Simulation summary

With r2SCAN+rVV10, we obtain for non-crystalline 50Ta2O5-30Bi2O3-12Al2O3-8Nb2O5 (mol%) (remark: a learned potential made the glass; this method failed its lab check; its conductivities tend to be low) an Allen–Feldman thermal conductivity κAF at T = 600 K of 0.716 W m-1 K-1.

Calculations on RhPtSn4 (space group P4/mmm) with r²SCAN yield a wavelength of the reflectance dip of 650 nm and a reflectance at the dip of 51 %.

Calculations on Au2Ni3AgIn2 (space group C222) with SevenNet-l3i5 (machine-learned potential) yield a V/N of 16.2 Å3/atom.

Calculations on Y3Cu2Sn4 (space group C2/m) with r²SCAN yield an elastic tensor component C11 of 106 GPa, an elastic tensor component C12 of 73.4 GPa, an elastic tensor component C13 of 36.0 GPa, an elastic tensor component C22 of 141 GPa, an elastic tensor component C23 of 39.7 GPa and an elastic tensor component C33 of 162 GPa.

With HSE, we obtain for Cu6Al6Si11P20Se4 (space group P1) a calculated Eg of 1.98 eV.

With r²SCAN, we obtain for LaCu2Al10 (space group Fmmm) a L* of 90, an a* of 0.00, a b* value of 1 and a C* value in CIELAB color space of 1.

With r²SCAN, we obtain for Cu3ZnTe4 (space group P-43m) a reflectance at 450 nm of 14 %, a reflectance at 550 nm of 8 %, a reflectance at 633 nm of 56 % and a reflectance at 650 nm of 65 %.

With r2SCAN+SOC, we obtain for Y2Ag2Te3Se (space group Cm) (remark: The undoped crystal's own electrons and holes change the coefficient by 10 μV/K or more up to 10¹⁸ per cm³ at 900 K, and the second set's often at heavier doping and lower temperature too. Those values hang on the gap, and on giving electrons and holes the same relaxation time. r2SCAN usually makes a gap too narrow. HSE06 gives these bands a gap of 1.23 eV) a Seebeck coefficient S (undoped, DOS scattering, 600 K) of 546 μV K⁻¹ and a Seebeck coefficient S (undoped, DOS scattering, 900 K) of 346 μV K⁻¹.

With r²SCAN, we obtain for a zirconium-site vacancy complexed with an oxygen-site vacancy in HfZrO4 (space group Pc) (ordered alloy structure) (remark: the host may rearrange around v_O–v_Zr(+2); a lower state of v_O–v_Zr(+2) may be missing; the host may rearrange around v_O–v_Zr(+1)) a (+2/+1) level relative to the valence band maximum of 0.45 eV.

Calculations on SrIr2B2N (space group I4/mmm) (external pressure of 5 GPa) with rev-vdW-DF2 yield a D(E) averaged from about 0.2 eV below to about 0.2 eV above EF of 0.298 states/eV per atom.

Calculations on CaV2O6 (space group C2/m) with GGA-PBEsol yield a V/N of 14.5 Å3/atom.

With DFT-LDA, we obtain for SrHfPt2 (space group P4/mmm) a wavenumber of the lowest-lying optical phonon at the Brillouin zone centre (negative if imaginary) of 79.89 cm^-1.

Calculations on PtCu2Al (space group F-43m) with MACE-MPA-0 (machine-learned potential) yield an elastic tensor component C11 of 145.5 GPa, an elastic tensor component C12 of 157.2 GPa and an elastic tensor component C44 of 84.15 GPa.

Calculations on Cs2UI4Br2 (space group P-1) with HSE yield a calculated Eg of 2.58 eV.

With r²SCAN, we obtain for La4Co2Pd (space group I-42d) a La 5d electron count per atom (filled states) of 2.3, a barycentre of the filled part of the La 5d band referenced to the Fermi energy of -1.80 eV, a La 4f electron count per atom (filled states) of 0.2, a barycentre of the filled part of the La 4f band referenced to the Fermi energy of -1.40 eV, a Co 3d electron count per atom (filled states) of 8.0 and a barycentre of the filled part of the Co 3d band referenced to the Fermi energy of -1.40 eV.

Calculations on Ca2LaRuO6 (space group Pc) with r2SCAN and HSE06 yield a maximum longitudinal piezoelectric coefficient e33* of 0.28 C/m2, a maximum longitudinal piezoelectric strain coefficient of 4.0 pC/N, a maximum piezoelectric strain constant in shear of 6.0 pC/N, a magnitude of the piezoelectric charge constant under hydrostatic pressure of 0.6 pC/N, a max. longitudinal piezo voltage constant g of 19.8 mV m/N and a maximum piezoelectric coupling k² for the thickness mode of 0.2 %.